First-principles data

BiNi9TeS8 (P4/mmm) was studied in r2SCAN meta-GGA, where its states at the Fermi level per eV per atom of its element (Bi 6s) equals 0.079, its states at the Fermi level per eV per atom of its element (Bi 6p) equals 0.36, its states at the Fermi level per eV per atom of its element (Ni 3d) equals 0.54, its states at the Fermi level per eV per atom of its element (Te 5s) equals 0.013, its states at the Fermi level per eV per atom of its element (Te 5p) equals 1.14 and its states at the Fermi level per eV per atom of its element (S 3p) equals 0.26. YNiAu (C2/m) was studied in r2SCAN meta-GGA, where its states at the Fermi level per eV per atom of its element (Y 4d) equals 0.78, its states at the Fermi level per eV per atom of its element (Ni 3d) equals 0.68 and its states at the Fermi level per eV per atom of its element (Au 5d) equals 0.069. Pt7Ni2 (P-31m) was studied in r2SCAN meta-GGA, where its states at the Fermi level per eV per atom of its element (Ni 3d) equals 0.27 and its states at the Fermi level per eV per atom of its element (Pt 5d) equals 0.68. Ti4GeSi7 (I212121) was studied in r2SCAN meta-GGA, where its states at the Fermi level per eV per atom of its element (Ti 3d) equals 0.75, its states at the Fermi level per eV per atom of its element (Ge 4s) equals 0.013, its states at the Fermi level per eV per atom of its element (Ge 4p) equals 0.13 and its states at the Fermi level per eV per atom of its element (Si 3p) equals 0.12. Bi4Au3AgBa2 (P-4m2) was studied in r²SCAN+rVV10, where its states at the Fermi level per eV per atom of its element (Ba 5d) equals 0.29, its states at the Fermi level per eV per atom of its element (Ag 4d) equals 0.076, its states at the Fermi level per eV per atom of its element (Au 5d) equals 0.13, its states at the Fermi level per eV per atom of its element (Bi 6s) equals 0.021 and its states at the Fermi level per eV per atom of its element (Bi 6p) equals 0.54. Within r2SCAN meta-GGA, bcc lanthanum is found to have a states at the Fermi level per eV per atom of its element (La 5d) of 1.24 and a states at the Fermi level per eV per atom of its element (La 4f) of 0.13. Within r2SCAN meta-GGA, Y2NiSi (P21/m) is found to have a states at the Fermi level per eV per atom of its element (Y 4d) of 0.36, a states at the Fermi level per eV per atom of its element (Ni 3d) of 0.21 and a states at the Fermi level per eV per atom of its element (Si 3p) of 0.25. ZrNbCo (Fddd) was studied in r2SCAN meta-GGA, where its states at the Fermi level per eV per atom of its element (Zr 4d) equals 0.86, its states at the Fermi level per eV per atom of its element (Nb 4d) equals 0.95 and its states at the Fermi level per eV per atom of its element (Co 3d) equals 0.69. Pd5Se4 (P21/c) was studied in r2SCAN meta-GGA, where its states at the Fermi level per eV per atom of its element (Pd 4d) equals 0.33 and its states at the Fermi level per eV per atom of its element (Se 4p) equals 0.36. Ni2CoSc4 (R-3m) was studied in r2SCAN meta-GGA, where its states at the Fermi level per eV per atom of its element (Sc 3d) equals 0.42, its states at the Fermi level per eV per atom of its element (Co 3d) equals 0.20 and its states at the Fermi level per eV per atom of its element (Ni 3d) equals 0.23. Within r2SCAN meta-GGA, Sr2AgSn8 (P4/mmm) is found to have a states at the Fermi level per eV per atom of its element (Sr 4d) of 0.28, a states at the Fermi level per eV per atom of its element (Ag 4d) of 0.11, a states at the Fermi level per eV per atom of its element (Sn 5s) of 0.084 and a states at the Fermi level per eV per atom of its element (Sn 5p) of 0.44. Within r2SCAN meta-GGA, CuMg11Y (C2/m) is found to have a states at the Fermi level per eV per atom of its element (Y 4d) of 1.35 and a states at the Fermi level per eV per atom of its element (Cu 3d) of 0.048.